Simulation summary

TeSe2 (P1, #1); r²SCAN+rVV10; energy difference ΔE (non-polar reference minus polar structure): 68.2 meV atom⁻¹
C12H12ErNaO12 (C222_1, #20); r²SCAN+rVV10; O 2p electron count per atom (filled states): 4.8; centroid of the occupied O 2p PDOS (E_VBM = 0): -3.48 eV
amorphous Si0.69Zr0.24B0.07O1.196N0.513; r²SCAN+rVV10 (remark: a learned potential made the glass); longitudinal sound speed cL: 6.37 km/s; transverse sound speed cT: 3.55 km/s
Cd2UO5 (C2/c, #15); r2SCAN; mean Bader basin volume V_Bader of Cd: 15.5 Å3; mean Bader basin volume V_Bader of U: 14.3 Å3; mean Bader basin volume V_Bader of O: 14.3 Å3
scacchite (manganese dichloride); vdW-DF3-opt2; a-axis lattice constant: 3.641 Å; cell length c: 17.345 Å [experimental value: a = 3.69, c = 17.52 Å (scacchite, X-ray powder diffraction)]
Ag2MnSO6 (R3); PBE0-1/3; strong optical absorption onset E_onset at 10 μm⁻¹: 4.995 eV; R(589 nm): 13.04 %; real part of the complex refractive index at 589 nm: 2.131; optical extinction coefficient at a wavelength of 589 nm: 0.000; real part of the complex refractive index at 193 nm: 2.152; optical extinction coefficient at a wavelength of 193 nm: 1.006
CaFeCuAs2 (I-4m2, #119); r2SCAN; average volume per atom: 19 Å3/atom
K3Pu2O5F2 (P-1, #2); r²SCAN+U; calculated energy band gap: 1.4 eV
amorphous Zr0.55Si0.37La0.08O1.401N0.372; r²SCAN+rVV10 (remark: a learned potential made the glass); κ_min (Cahill-Pohl, 300 K): 1.1 W/m-K; Cahill-Pohl minimum thermal conductivity at high temperature: 1.3 W/m-K; longitudinal sound speed cL: 6.04 km/s; transverse sound speed cT: 3.15 km/s
beta-aluminium titanate (Cmcm, #63), Co substitutional on Ti (CoTi); r²SCAN with HSE06 band edges; charge-state transition level (-/2-) referenced to the VBM: 3.49 eV; charge-state transition level (-/2-) under the CBM: 1.26 eV
AgNbTeO6 (P-31c); r2SCAN; mh* (ab plane): 2.4 m0; hole eff. mass (c direction): 1.6 m0
SrAg5(10-10)/MgCN2(11-20) Schottky contact; r²SCAN+rVV10 with HSE06 band edges (remark: this method failed a lab check: a barrier's change between two metals on one substrate); Schottky barrier height for electrons: 1.73 eV; Schottky barrier height for holes: 3.30 eV